Q: What does HSE give for Y2Pt3PdGa2 (P3m1)?
A: The density of states within about 0.2 eV of the Fermi energy is 0.398 states/eV per atom.

Q: What does r2SCAN+rVV10 shifted to the HSE06 gap give for Br1 Cl5 La2 (#6)?
A: The 589 nm refractive index along an indicatrix axis inclined at 4° to a is 1.92, the index of refraction at 589 nm almost perpendicular to the ab-plane is 1.94 and the refractive index nb at 589 nm is 1.97.

Q: What does GGA-PBEsol give for Fe1 H1 Sn1 (#51)?
A: The density of states within about 0.2 eV of the Fermi energy is 0.300 states/eV per atom, the spin polarisation near the Fermi level is 1.82 %, the largest local magnetic moment (spin contribution) is 1.076 μB, the magneto-crystalline anisotropy energy per atom (positive values indicate an easy axis) is 0.018 meV per atom, the MAE density (easy axis if positive) is 0.253 MJ/m³ and the orbital magnetic moment of the most magnetic element is 0.031 μB.

Task: estimate the r²SCAN result for Sc6Ni5Al (Cmmm).
Answer: orbital-resolved DOS at EF for Sc 3d (eV⁻¹ per Sc atom) 0.59, orbital-resolved DOS at EF for Ni 3d (eV⁻¹ per Ni atom) 0.50 and orbital-resolved DOS at EF for Al 3p (eV⁻¹ per Al atom) 0.58

Task: estimate the r²SCAN result for antimony-121 Mössbauer spectra of Ba1 Pd2 Sb1 Sn1 (#129).
Answer: Sb Mössbauer isomer shift with respect to InSb 0.93 mm/s, nuclear quadrupole coupling constant of antimony -2.69 mm/s, Vzz at the Sb nucleus 6.13 ×10²¹ V/m² and Sb-site field-gradient asymmetry parameter 0.00

Q: What does r2SCAN + SOC give for Cr2 Fe1 Te4 (#12)?
A: The μ₀M_spin is 0.66 T.

Task: estimate the PET-OMAD-S (machine-learned potential) result for the Te_As defect (site 1 of 4) in Al1 As2 Ga2 Sb1 (#156) (1-in-12 replacement).
Answer: ΔE_sub 0.22 eV

Q: What does GGA-PBEsol give for hexagonal Na3Sb (at 2 gigapascals) (remark: without LO-TO splitting)?
A: The top zone-centre optical mode is 213 cm⁻¹.

Q: What does HSE give for Pb1 S1 Se1 Sn1 (010) (#8) (12.6 Å slab)?
A: The surface ionization potential is 4.97 eV.

Task: estimate the r²SCAN result for In1 La6 Pt2 (#12).
Answer: colour parameter L* 82, colour parameter a* -2, CIELAB yellow-blue coordinate b* 5 and C* value in CIELAB color space 6

Q: What does r2SCAN+rVV10 give for Mn1 O8 Pt3 (#166)?
A: The density of states effective mass for electrons is 5.9 m0, the CB effective density of states at 300 K is 3.6e+20 cm^-3, the ΔE to next CB (same spin) is 0.02 eV, the effective mass (holes) is 5.2 m0, the density of states effective mass of holes is 7.4 m0 and the effective density of states at the valence band edge at 300 K is 5e+20 cm^-3.

Task: estimate the Boltzmann equation in r2SCAN result for Cl5 Cs2 Ni1 (#123).
Answer: proportion of κL due to wave-like phonon tunnelling at 300 K (Boltzmann equation, r2SCAN) 11.19 % and mean relative phonon linewidth at 300 K (BTE, r2SCAN) 5.95 %